First-principles data

Task: estimate the DFT-r2SCAN result for orthorhombic As1 Co1 Sc1 (#62).
Answer: magnetic moment per formula unit 0.95 μB

Q: What does r2SCAN+rVV10 give for trigonal erbium bromide (#162) (remark: 4f moments left out)?
A: The magnetic moment per formula unit is 0.00 μB.

Q: What does DFT-r2SCAN give for CaLaPt (P4/mmm)?
A: The magnetic moment per formula unit is 0.00 μB.

Task: estimate the DFT-r2SCAN result for tetragonal Fe2 Mn1 N1 Pt1 (#123).
Answer: magnetic moment per formula unit 9.69 μB

Q: What does DFT-r2SCAN give for triclinic Cl4 Lu2 S1 (#2)?
A: The magnetic moment per formula unit is 0.00 μB.

Q: What does DFT-r2SCAN give for NbMo3N4 (P63mc)?
A: The magnetic moment per formula unit is 0.00 μB.

Task: estimate the DFT-r2SCAN result for hexagonal La1 Tl1 Zn1 (#194).
Answer: magnetic moment per formula unit 0.00 μB

Q: What does DFT-r2SCAN give for orthorhombic Au1 Pd1 Sb4 (#38)?
A: The magnetic moment per formula unit is 0.00 μB.

Q: What does DFT (LDA) give for tetragonal Hg5 Mn2 (#127) (remark: other calculations of this phase find no net moment)?
A: The magnetic moment per formula unit is 7.46 μB.

Q: What does mTASK give for tetragonal Bi2 O6 Ru1 Sc1 (#123) (remark: another spin order may be lower)?
A: The magnetic moment per formula unit is 1.19 μB.

Q: What does r2SCAN+D4 give for triclinic C$_2$H$_4$O$_2$Se (#2)?
A: The magnetic moment per formula unit is 0.00 μB.

Task: estimate the DFT-PBEsol result for monoclinic Co1 Ni1 Pt2 (#10) (remark: another spin order may be lower).
Answer: magnetic moment per formula unit 3.14 μB

Task: estimate the r2SCAN+rVV10 result for Y2Tl2N (P-3m1).
Answer: magnetic moment per formula unit 0.00 μB

Task: estimate the DFT-r2SCAN result for orthorhombic Ag1 La1 Te3 Tl2 (#63).
Answer: magnetic moment per formula unit 0.00 μB

Task: estimate the DFT-r2SCAN result for triclinic Bi1 Li2 S3 (#2).
Answer: magnetic moment per formula unit 0.00 μB

Task: estimate the rev-vdW-DF2 result for cubic I1 Nb1 Se1 (#216) (remark: the magnetic order is undecided).
Answer: magnetic moment per formula unit 0.50 μB

Q: What does r2SCAN+U give for tetragonal Co2 Cs1 F7 (#140)?
A: The magnetic moment per formula unit is 0.00 μB.

Q: What does DFT-PBEsol give for orthorhombic Ni1 Sc1 Sn1 (#62)?
A: The magnetic moment per formula unit is 0.00 μB.

Task: estimate the DFT-r2SCAN result for cotunnite-type zirconium dioxide.
Answer: magnetic moment per formula unit 0.00 μB

Task: estimate the HSEsol result for monoclinic Gd1 K1 O3 Pd1 (#12) (remark: other calculations of this phase find no net moment).
Answer: magnetic moment per formula unit 7.00 μB

Q: What does DFT-PBEsol give for tetragonal Au1 Mn1 Sb1 (#119)?
A: The magnetic moment per formula unit is 0.00 μB.

Task: estimate the r2SCAN+rVV10 result for orthorhombic F4 N2 Ni1 O2 (#58) (remark: the magnetic order is undecided).
Answer: magnetic moment per formula unit 2.00 μB

Q: What does revPBE give for C40 tantalum disilicide (#181)?
A: The magnetic moment per formula unit is 0.00 μB.

Q: What does DFT-r2SCAN give for hexagonal Fe6 Sn6 Zr1 (#191)?
A: The magnetic moment per formula unit is 0.00 μB.